DFT results

Calculations on rhombohedral K₄BeSb₂ [R3̄m] with r2SCAN yield a volume of 40.6 Å³/atom. With r2SCAN+U, we obtain for Cs3CoO3(O2) [Immm] a magnetization M of 0.00 μB per atom. Calculations on tetragonal InBi [P4/nmm] with r2SCAN yield a ρ_el-ph (T = 300 K, lowest-resistivity direction) of 40.64 μΩ-cm. Calculations on antifluorite Na₂O with the Bethe-Salpeter equation (on r2SCAN's bands) yield a Bethe-Salpeter binding energy E_b of the first singlet exciton of 0.687 eV, an energy offset ΔE of the lowest optically bright exciton from the lowest singlet state of 0.000 meV, an E(first non-dark singlet) − E(S_1) of 0.000 meV, a total oscillator strength f_tot of the first bright exciton of 4.39 per nm³, a polarization-maximized oscillator strength of the lowest bright excitonic transition of 4.4 per nm³ and a ΔE_ST of 103.0 meV.